Calculated properties

TiPdNiGa [F-43m]
functional: r2SCAN
volume of the conventional unit cell (Z = 4): 220.5 Å³